At the HSE06+BSE level, monoclinic aluminium niobate [C2/m] (uniaxial strain ε = +3% along [010]) shows a binding energy of the lowest direct exciton of 1.108 eV, an energy of the lowest bright exciton of 4.340 eV and a refractive index at 589 nm with excitons of 2.093.
Experimentally, Ca2P2O7 (phase not stated) has a refractive index of 1.585 (at 589 nm). According to HSE06+BSE, Ca2P2O7 (dicalcium pyrophosphate) [C2/m] has a binding energy of the lowest direct exciton of 0.947 eV, an energy of the lowest bright exciton of 6.463 eV and a refractive index at 589 nm with excitons of 1.714.
According to HSE06+BSE, LaTaO4 (lanthanum tantalate) [I4_1/amd] (lattice fixed to that of LaVO4) (remark: doubtful) has a binding energy of the lowest direct exciton of 0.870 eV and a refractive index at 589 nm with excitons of 2.030.
At the evGW+BSE level, Cs2TeO3 (cesium tellurite) [P321] shows a binding energy of the lowest direct exciton of 1.843 eV, an energy of the lowest bright exciton of 4.633 eV and a refractive index at 589 nm with excitons of 1.706.
According to HSE06+BSE, AlPO2S2 [P1] has a binding energy of the lowest direct exciton of 1.391 eV and a refractive index at 589 nm with excitons of 1.976.
Measurements on unstrained Ta2O5 (phase not stated) find a refractive index of 2.28 (at 400 nm). According to G0W0+BSE, Ta2O5 (tantalum(V) oxide) [C2/m] (uniaxial strain ε = +0.8% along [001]) has a binding energy of the lowest direct exciton of 0.761 eV, an energy of the lowest bright exciton of 4.974 eV and a refractive index at 589 nm with excitons of 1.948.
Experiment gives ZrSiO4 (zircon, I41/amd) a refractive index of 1.92 (at 589 nm, 298 K). At the HSE06+BSE level, ZrSiO4 (zirconium orthosilicate) [Pmn2_1] shows a binding energy of the lowest direct exciton of 0.672 eV, an energy of the lowest bright exciton of 3.909 eV and a refractive index at 589 nm with excitons of 2.030.
At the HSE06+BSE level, CsK2AsO4 [I-42m] shows a binding energy of the lowest direct exciton of 1.182 eV and a refractive index at 589 nm with excitons of 1.731.
According to HSE06+BSE, Ba2LaNbO6 [R-3] (+0.8% (0001) biaxial strain) (remark: doubtful) has a binding energy of the lowest direct exciton of 0.711 eV, an energy of the lowest bright exciton of 4.216 eV and a refractive index at 589 nm with excitons of 2.239.
At the HSE06+BSE level, LuAlTa2O8 [Imm2] (lattice fixed to that of ScAlTa2O8) (remark: doubtful) shows a binding energy of the lowest direct exciton of 0.456 eV and a refractive index at 589 nm with excitons of 2.245.
At the HSE06+BSE level, BaZrO3 (BZO) [I4/mcm] shows a binding energy of the lowest direct exciton of 0.507 eV and a refractive index at 589 nm with excitons of 2.170.
At the G0W0+BSE level, KNbF6 [Fm-3m] shows a binding energy of the lowest direct exciton of 4.840 eV, an energy of the lowest bright exciton of 7.198 eV and a refractive index at 589 nm with excitons of 1.327.